Computed values

formula	space group	experimental value	theory	result
orthorhombic calcium palladium nitride Ca3PdN	Pmma, #51	-	r²SCAN	μ_N 0.05 Bohr magnetons
monoclinic CoNa4O6Te	P2/c, #13	-	r²SCAN+U	μ_Co 2.61 Bohr magnetons
Li2Ba2TcO6	R-3m	-	r²SCAN	μ_Tc 0.56 Bohr magnetons
monoclinic CeCrOSe2	C2/m, #12	-	r²SCAN	μ_Ce 0.87 Bohr magnetons
monoclinic intermetallic CoZnSn	P21/m, #11	-	r²SCAN	μ_Co 1.35 Bohr magnetons
trigonal rubidium potassium rhenium fluoride RbKReF6	P-31c, #163	-	r²SCAN	μ_Re 1.48 Bohr magnetons; μ_F 0.07 Bohr magnetons
Cs2KCdF6	Fm-3m	-	r²SCAN	μ_Cd 0.20 Bohr magnetons; μ_F 0.14 Bohr magnetons
monoclinic CeOSbSe2	P21/m, #11	-	r²SCAN	μ_Ce 0.82 Bohr magnetons
cubic barium lutetium rhodium oxide Ba2LuRhO6	Fm-3m, #225	-	r²SCAN	μ_Rh 0.91 Bohr magnetons; μ_O 0.13 Bohr magnetons
TlGeVTe3	P21/m	-	r²SCAN+rVV10	μ_V 2.07 Bohr magnetons
FeNi	P-3m1	Fe0.5Ni0.5 (alloy, Fm-3m): ordered moment = 2.6 μB (for Fe, neutron diffraction and magnetometry), ordered moment = 0.67 μB (for Ni, neutron diffraction and magnetometry)	r²SCAN	μ_Fe 2.84 Bohr magnetons; μ_Ni 0.77 Bohr magnetons
tetragonal europium osmium silicide EuOsSi	P4/nmm, #129	-	r²SCAN	μ_Eu 6.81 Bohr magnetons; μ_Os -0.10 Bohr magnetons
C18H20CoN4O6	P-1	-	r²SCAN+rVV10	μ_Co 2.59 Bohr magnetons
MnCrO4	Cmcm	-	r²SCAN+U	μ_Mn 4.06 Bohr magnetons; μ_Cr 0.32 Bohr magnetons
monoclinic manganese chromium selenide MnCr2Se6	C2/m, #12	-	r²SCAN+rVV10	μ_Mn 3.23 Bohr magnetons; μ_Cr 2.69 Bohr magnetons
monoclinic potassium lithium plutonium bromide KLiPuBr5	C2/c, #15	-	r²SCAN+U	μ_Pu 4.81 Bohr magnetons
Rb3Cu2NiCl9	P-3m1	-	r²SCAN+U	μ_Cu -0.45 Bohr magnetons; μ_Ni 1.58 Bohr magnetons
Ba2Pt2Al	R-3m	-	r²SCAN+rVV10	μ_Ba 0.04 Bohr magnetons
hexagonal cesium tantalum phosphide Cs6TaP4	P63mc, #186	-	r²SCAN+rVV10	μ_Ta -0.06 Bohr magnetons
Tutton salt Cs2Cr(SO4)2·6H2O	-	-	r²SCAN+U	μ_Cr 3.19 Bohr magnetons
orthorhombic intermetallic TiRuSn	Pnma, #62	-	r²SCAN	μ_Ti 0.34 Bohr magnetons; μ_Ru -0.03 Bohr magnetons
orthorhombic copper gallium fluoride Cu2GaF6	Pnnm, #58	-	r²SCAN	μ_Cu 0.43 Bohr magnetons
rhombohedral francium rubidium vanadium fluoride Fr2RbVF6	R-3m, #166	-	r²SCAN+U	μ_V 1.55 Bohr magnetons
rhombohedral yttrium iron boride YFe12B6	R-3m, #166	-	r²SCAN	μ_Y -0.20 Bohr magnetons; μ_B -0.19 Bohr magnetons
orthorhombic cerium europium aluminum oxide CeEuAl3O7	Cmm2, #35	-	r²SCAN+U	μ_Ce 0.98 Bohr magnetons; μ_Eu 6.73 Bohr magnetons
FeNbN	P4/nmm	-	r²SCAN	μ_Fe 2.46 Bohr magnetons; μ_Nb -0.15 Bohr magnetons
tetragonal intermetallic V3Cr4Mn	P4/mmm, #123	-	r²SCAN	μ_Mn -3.20 Bohr magnetons
Co4As3S5	R3	-	r²SCAN	μ_As -0.03 Bohr magnetons
tetragonal intermetallic MnFeRhAl	P-4m2, #115	-	r²SCAN	μ_Fe 2.35 Bohr magnetons; μ_Rh 0.06 Bohr magnetons
trigonal lithium thallium niobium chloride LiTlNbCl6	P-31c, #163	-	r²SCAN+rVV10	μ_Nb 0.65 Bohr magnetons
rhombohedral intermetallic Pd2PtAg	R-3m, #166	-	r²SCAN	μ_Pd 0.23 Bohr magnetons; μ_Pt 0.28 Bohr magnetons
tetragonal intermetallic TaNi14Zn	P4/mmm, #123	-	r²SCAN	μ_Ta -0.11 Bohr magnetons